| formula | space group | theory | remark | enthalpy of formation [eV per atom] | experiment |
|---|---|---|---|---|---|
| Cu6ZrWS8 | F-43m | r2SCAN meta-GGA | - | -0.65 | - |
| AgCuAl2 | P3m1 | PET-MAD-S 1.6 (machine-learned potential) | - | 0.00 | - |
| MnCl2 | Pmmn | r2SCAN+rVV10 | - | -1.62 | MnCl2 (R-3m): formation enthalpy = -481.3 kJ/mol (298 K) |
| BiO | P-3m1 | r2SCAN+rVV10 | - | -1.01 | BiO (phase not stated): formation enthalpy = -49.9 kcal/mol (298 K) |
| CoNiGeSi | Pmc21 | DFT (PBEsol) | doubtful: it includes the strain energy of another functional's geometry | -0.47 | - |
| Al2Ge2Te5 | P-3m1 | r2SCAN+rVV10 | - | -0.27 | - |
| La3BiO6 | Pm | r2SCAN meta-GGA | - | -3.09 | - |
| CdSiAs2 | P-4m2 | r2SCAN+rVV10 | - | -0.09 | CdSiAs2 (I-42d): formation enthalpy = -74.5 kJ/mol |